We ran r2SCAN+rVV10 on triclinic caesium lead chloride (P-1) and found that its total magnetic moment is 0.00 μB/formula unit.

When orthorhombic FeCoPdRh (Pmmm) is calculated with LDA (remark: another spin order may be lower), the magnetic moment is 5.16 μB per formula unit.

When trigonal Ba3HfTiMnO9 (P3m1) is calculated with DD-r2SCANH (remark: another spin order may be lower), the magnetic moment per formula unit is 3.0 μB.

We ran r²SCAN on hexagonal CaPd5 (P6/mmm) and found that its magnetic moment is 0.00 μB per formula unit.

We ran r²SCAN on Zr3Fe2Zn3 (P-62m) and found that its net moment is 3.17 μB/formula unit.

When monoclinic nickel diphosphide (C2/c) is calculated with r2SCANh, the total spin moment is 0.00 μB per formula unit.

We ran r²SCAN on monoclinic C6H4BO2Br (C2/c) and found that its net magnetic moment is 0.00 μB per formula unit.

When orthorhombic W2Re4B3 (Pbcn) is calculated with r²SCAN, the total spin moment per formula unit is 0.00 μB.

We ran vdW-DF3-opt2 on monoclinic PdZr2S4 (Cm) and found that its net moment per formula unit is 0.00 μB.

When tetragonal Ce2In4SnBi (I4/mmm) is calculated with r²SCAN, the M_tot is 0.00 μB per formula unit.

We ran r²SCAN on rhombohedral Ba3Y2O6 (R-3c) and found that its total spin moment is 0.00 μB/formula unit.

We ran BLYP on rhombohedral NiGaSn2O6 (R3) (remark: another spin order may be lower) and found that its magnetic moment per formula unit is 1.49 μB.

When Hf3Nb2Sb3 (C2/m) is calculated with r²SCAN, the total spin moment is 0.00 μB/formula unit.

When monoclinic AgMnTe2 (Cm) is calculated with HSE06, the total spin moment is 0.00 μB/formula unit.

When monoclinic Cs3NbTeS3 (Pm) is calculated with r2SCAN+rVV10, the total magnetic moment per formula unit is 0.00 μB.

We ran HISS on rhombohedral Mo3TeS8 (R-3m) (remark: another spin order may be lower) and found that its magnetic moment per formula unit is 4.06 μB.

When rhombohedral Cs4HgP2 (R-3m) is calculated with r2SCAN+rVV10, the net moment per formula unit is 0.00 μB.

We ran r²SCAN on hexagonal Ti3Ni3BP2 (P-62m) and found that its net magnetic moment is 0.00 μB/formula unit.

We ran r²SCAN on schafarzikite-type NiSb2O4 and found that its net magnetic moment per f.u. is 0.00 μB.

When trigonal CdNiIO6 (P-31c) is calculated with r²SCAN, the net magnetic moment per f.u. is 0.00 μB.

We ran r²SCAN on rhombohedral Sr3Th3PuN8 (R-3m) and found that its net magnetic moment is 0.00 μB per formula unit.

When Ru2IrO7 (Cc) is calculated with r2SCAN+rVV10, the magnetic moment per formula unit is 0.00 μB.

When tetragonal Sr4Bi2O (P4/nmm) is calculated with SCAN, the net moment is 0.00 μB/formula unit.

When VTaO4 (I41md) is calculated with LAK, the magnetic moment is 2.00 μB/formula unit.